DFT results

BaYSn2 (P4/mmm)
functional: r2SCAN
electron occupation of the 5p subshell per tin atom: 3.2
centre of gravity of the occupied Sn 5p states with respect to the Fermi energy: -2.07 eV

MgPtSn<sub>2</sub> (Cmcm, No. 63)
functional: r2SCAN
electron occupation of the 5d subshell per platinum atom: 9.1
centre of gravity of the occupied Pt 5d states with respect to the Fermi energy: -4.17 eV
electron occupation of the 5s subshell per tin atom: 1.5
centre of gravity of the occupied Sn 5s states with respect to the Fermi energy: -7.84 eV
electron occupation of the 5p subshell per tin atom: 2.9
centre of gravity of the occupied Sn 5p states with respect to the Fermi energy: -4.07 eV

Ga<sub>2</sub>Cu<sub>2</sub>ScLa (P-3m1)
functional: r2SCAN
electron occupation of the 3d subshell per copper atom: 9.6
centre of gravity of the occupied Cu 3d states with respect to the Fermi energy: -3.22 eV
electron occupation of the 4s subshell per gallium atom: 1.3
centre of gravity of the occupied Ga 4s states with respect to the Fermi energy: -6.36 eV
electron occupation of the 4p subshell per gallium atom: 2.7
centre of gravity of the occupied Ga 4p states with respect to the Fermi energy: -1.99 eV

Hf<sub>2</sub>MnCo<sub>5</sub>B<sub>2</sub> (P4/mbm, No. 127)
functional: r2SCAN
electron occupation of the 5d subshell per hafnium atom: 3.1
centre of gravity of the occupied Hf 5d states with respect to the Fermi energy: -3.24 eV
electron occupation of the 3d subshell per manganese atom: 5.6
centre of gravity of the occupied Mn 3d states with respect to the Fermi energy: -2.62 eV
electron occupation of the 3d subshell per cobalt atom: 7.8
centre of gravity of the occupied Co 3d states with respect to the Fermi energy: -2.34 eV

C<sub>13</sub>H<sub>9</sub>CuN<sub>3</sub>O<sub>3</sub>S<sub>2</sub> (P-1, No. 2)
functional: r2SCAN+rVV10
electron occupation of the 2p subshell per nitrogen atom: 3.6
occupied N 2p band center relative to the valence band maximum: -4.87 eV
electron occupation of the 1s subshell per hydrogen atom: 0.7
occupied H 1s band center relative to the valence band maximum: -6.17 eV
electron occupation of the 3p subshell per sulfur atom: 2.9
occupied S 3p band center relative to the valence band maximum: -3.25 eV

Ca<sub>3</sub>Pt<sub>2</sub>Ge<sub>3</sub> (Cmcm, No. 63)
functional: r2SCAN
electron occupation of the 5d subshell per platinum atom: 9.1
centre of gravity of the occupied Pt 5d states with respect to the Fermi energy: -3.51 eV
electron occupation of the 4s subshell per germanium atom: 1.6
centre of gravity of the occupied Ge 4s states with respect to the Fermi energy: -8.49 eV
electron occupation of the 4p subshell per germanium atom: 3.4
centre of gravity of the occupied Ge 4p states with respect to the Fermi energy: -2.62 eV

BaPdGaGe<sub>2</sub> (I-4m2, No. 119)
functional: r2SCAN
electron occupation of the 5p subshell per barium atom: 5.9
centre of gravity of the occupied Ba 5p states with respect to the Fermi energy: -13.44 eV
electron occupation of the 4d subshell per palladium atom: 9.4
centre of gravity of the occupied Pd 4d states with respect to the Fermi energy: -3.05 eV
electron occupation of the 4s subshell per gallium atom: 1.2
centre of gravity of the occupied Ga 4s states with respect to the Fermi energy: -6.68 eV

C<sub>14</sub>H<sub>12</sub>CdN<sub>4</sub>O<sub>5</sub>S<sub>2</sub> (C2/c, No. 15)
functional: r2SCAN+rVV10
electron occupation of the 4d subshell per cadmium atom: 10
occupied Cd 4d band center relative to the valence band maximum: -6.80 eV
electron occupation of the 2p subshell per carbon atom: 2.5
occupied C 2p band center relative to the valence band maximum: -5.31 eV
electron occupation of the 2p subshell per oxygen atom: 4.6
occupied O 2p band center relative to the valence band maximum: -4.76 eV

In<sub>5</sub>Ga<sub>4</sub> (C2/m, No. 12)
functional: r2SCAN
electron occupation of the 5s subshell per indium atom: 1.2
centre of gravity of the occupied In 5s states with respect to the Fermi energy: -4.62 eV
electron occupation of the 5p subshell per indium atom: 1.6
centre of gravity of the occupied In 5p states with respect to the Fermi energy: -3.78 eV
electron occupation of the 4s subshell per gallium atom: 1.2
centre of gravity of the occupied Ga 4s states with respect to the Fermi energy: -5.77 eV

Y(TeO<sub>3</sub>)Br (Pnma, No. 62)
functional: r2SCAN
electron occupation of the 4d subshell per yttrium atom: 1.2
occupied Y 4d band center relative to the valence band maximum: -2.55 eV
electron occupation of the 5s subshell per tellurium atom: 1.3
occupied Te 5s band center relative to the valence band maximum: -7.75 eV
electron occupation of the 5p subshell per tellurium atom: 1.9
occupied Te 5p band center relative to the valence band maximum: -3.89 eV

C<sub>8</sub>H<sub>3</sub>Br<sub>2</sub>NO<sub>2</sub> (P-1, No. 2)
functional: r2SCAN+rVV10
electron occupation of the 2p subshell per nitrogen atom: 3.9
occupied N 2p band center relative to the valence band maximum: -5.83 eV
electron occupation of the 4p subshell per bromine atom: 5.0
occupied Br 4p band center relative to the valence band maximum: -2.11 eV

C<sub>8</sub>H<sub>14</sub>F<sub>3</sub>PS (P-1, No. 2)
functional: r2SCAN+rVV10
electron occupation of the 3p subshell per sulfur atom: 4.6
occupied S 3p band center relative to the valence band maximum: -0.82 eV
electron occupation of the 2p subshell per fluorine atom: 5.2
occupied F 2p band center relative to the valence band maximum: -6.93 eV

FeNiRhGa (F-43m, No. 216)
functional: r2SCAN
electron occupation of the 4s subshell per gallium atom: 1.2
centre of gravity of the occupied Ga 4s states with respect to the Fermi energy: -7.90 eV
electron occupation of the 4p subshell per gallium atom: 2.6
centre of gravity of the occupied Ga 4p states with respect to the Fermi energy: -4.29 eV

Ba<sub>2</sub>Au<sub>7</sub>Ga<sub>12</sub> (P-3, No. 147)
functional: r2SCAN
electron occupation of the 5p subshell per barium atom: 5.9
centre of gravity of the occupied Ba 5p states with respect to the Fermi energy: -13.60 eV
electron occupation of the 5d subshell per gold atom: 9.5
centre of gravity of the occupied Au 5d states with respect to the Fermi energy: -5.29 eV
electron occupation of the 4s subshell per gallium atom: 1.3
centre of gravity of the occupied Ga 4s states with respect to the Fermi energy: -6.03 eV

WNbBa<sub>2</sub>N<sub>5</sub> (Cmc2<sub>1</sub>)
functional: r2SCAN
electron occupation of the 2p subshell per nitrogen atom: 4.2
occupied N 2p band center relative to the valence band maximum: -2.14 eV

ErIrGa (Pnma, No. 62)
functional: r2SCAN
electron occupation of the 4p subshell per gallium atom: 2.2
centre of gravity of the occupied Ga 4p states with respect to the Fermi energy: -3.27 eV

NiPdIn<sub>2</sub> (Fm-3m, No. 225)
functional: r2SCAN
electron occupation of the 3d subshell per nickel atom: 9.0
centre of gravity of the occupied Ni 3d states with respect to the Fermi energy: -1.56 eV
electron occupation of the 4d subshell per palladium atom: 9.4
centre of gravity of the occupied Pd 4d states with respect to the Fermi energy: -3.59 eV
electron occupation of the 5s subshell per indium atom: 1.0
centre of gravity of the occupied In 5s states with respect to the Fermi energy: -6.75 eV

CsCd2 (Imma)
functional: r2SCAN
electron occupation of the 5p subshell per cesium atom: 6.0
centre of gravity of the occupied Cs 5p states with respect to the Fermi energy: -10.25 eV
electron occupation of the 4d subshell per cadmium atom: 10
centre of gravity of the occupied Cd 4d states with respect to the Fermi energy: -9.13 eV

BaCu3In2 (Cmcm)
functional: r2SCAN
electron occupation of the 5p subshell per indium atom: 2.7
centre of gravity of the occupied In 5p states with respect to the Fermi energy: -2.78 eV

Ba7InSb2O2 (I4/mmm)
functional: r2SCAN+rVV10
electron occupation of the 5s subshell per antimony atom: 1.8
centre of gravity of the occupied Sb 5s states with respect to the Fermi energy: -8.64 eV
electron occupation of the 5p subshell per antimony atom: 4.8
centre of gravity of the occupied Sb 5p states with respect to the Fermi energy: -1.86 eV
electron occupation of the 2p subshell per oxygen atom: 5.3
centre of gravity of the occupied O 2p states with respect to the Fermi energy: -3.66 eV

Ti<sub>5</sub>Re<sub>24</sub> (I-43m, No. 217)
functional: r2SCAN
electron occupation of the 3d subshell per titanium atom: 2.8
centre of gravity of the occupied Ti 3d states with respect to the Fermi energy: -2.24 eV
electron occupation of the 5d subshell per rhenium atom: 5.9
centre of gravity of the occupied Re 5d states with respect to the Fermi energy: -3.41 eV

SrPdGa<sub>2</sub> (R-3m, No. 166)
functional: r2SCAN
electron occupation of the 4d subshell per palladium atom: 9.3
centre of gravity of the occupied Pd 4d states with respect to the Fermi energy: -3.37 eV
electron occupation of the 4s subshell per gallium atom: 1.2
centre of gravity of the occupied Ga 4s states with respect to the Fermi energy: -6.29 eV
electron occupation of the 4p subshell per gallium atom: 2.4
centre of gravity of the occupied Ga 4p states with respect to the Fermi energy: -2.55 eV

CrPaO5 (C2)
functional: r2SCAN
electron occupation of the 3d subshell per chromium atom: 3.9
occupied Cr 3d band center relative to the valence band maximum: -3.79 eV
electron occupation of the 6d subshell per protactinium atom: 1.5
occupied Pa 6d band center relative to the valence band maximum: -3.79 eV
electron occupation of the 5f subshell per protactinium atom: 1.4
occupied Pa 5f band center relative to the valence band maximum: -2.45 eV

Ba2Ir2GeSi (P4mm)
functional: r2SCAN+rVV10
electron occupation of the 5p subshell per barium atom: 6.0
centre of gravity of the occupied Ba 5p states with respect to the Fermi energy: -14.09 eV
electron occupation of the 5d subshell per iridium atom: 8.2
centre of gravity of the occupied Ir 5d states with respect to the Fermi energy: -3.26 eV
electron occupation of the 4s subshell per germanium atom: 1.6
centre of gravity of the occupied Ge 4s states with respect to the Fermi energy: -8.96 eV

ordered LaOI<sub>0.5</sub>Cl<sub>0.5</sub> (P4mm, No. 99)
functional: r2SCAN
electron occupation of the 5p subshell per iodine atom: 5.3
occupied I 5p band center relative to the valence band maximum: -1.10 eV
electron occupation of the 3p subshell per chlorine atom: 5.5
occupied Cl 3p band center relative to the valence band maximum: -2.18 eV

CoRuZnGe (F-43m)
functional: r2SCAN
electron occupation of the 3d subshell per cobalt atom: 8.0
centre of gravity of the occupied Co 3d states with respect to the Fermi energy: -1.79 eV
electron occupation of the 4d subshell per ruthenium atom: 7.8
centre of gravity of the occupied Ru 4d states with respect to the Fermi energy: -2.54 eV
electron occupation of the 3d subshell per zinc atom: 9.9
centre of gravity of the occupied Zn 3d states with respect to the Fermi energy: -7.61 eV

MgCo2Sn4 (R-3m)
functional: r2SCAN
electron occupation of the 3d subshell per cobalt atom: 8.1
centre of gravity of the occupied Co 3d states with respect to the Fermi energy: -1.34 eV
electron occupation of the 5s subshell per tin atom: 1.5
centre of gravity of the occupied Sn 5s states with respect to the Fermi energy: -7.52 eV
electron occupation of the 5p subshell per tin atom: 2.8
centre of gravity of the occupied Sn 5p states with respect to the Fermi energy: -3.27 eV

CaPuGe<sub>2</sub>O<sub>7</sub> (C2, No. 5)
functional: r2SCAN+U
electron occupation of the 6d subshell per plutonium atom: 1.4
occupied Pu 6d band center relative to the valence band maximum: -3.44 eV
electron occupation of the 5f subshell per plutonium atom: 4.7
occupied Pu 5f band center relative to the valence band maximum: -1.30 eV
electron occupation of the 4s subshell per germanium atom: 0.5
occupied Ge 4s band center relative to the valence band maximum: -7.49 eV

NiCoCrO<sub>4</sub> (P4<sub>1</sub>22, No. 91)
functional: r2SCAN+U
electron occupation of the 2p subshell per oxygen atom: 5.1
occupied O 2p band center relative to the valence band maximum: -4.11 eV

BaLa2CuS5 (I4/mcm)
functional: r2SCAN
electron occupation of the 5p subshell per barium atom: 6.0
centre of gravity of the occupied Ba 5p states with respect to the Fermi energy: -12.52 eV
electron occupation of the 5d subshell per lanthanum atom: 1.8
electron occupation of the 4f subshell per lanthanum atom: 0.2
centre of gravity of the occupied La 4f states with respect to the Fermi energy: -1.60 eV
electron occupation of the 3d subshell per copper atom: 9.6

(NO)(BrOF<sub>4</sub>) (Pnma, No. 62)
functional: r2SCAN+rVV10
electron occupation of the 2p subshell per fluorine atom: 5.5
occupied F 2p band center relative to the valence band maximum: -1.85 eV

Sr2LaTa3O11 (Immm)
functional: r2SCAN
electron occupation of the 2p subshell per oxygen atom: 5.0
occupied O 2p band center relative to the valence band maximum: -2.15 eV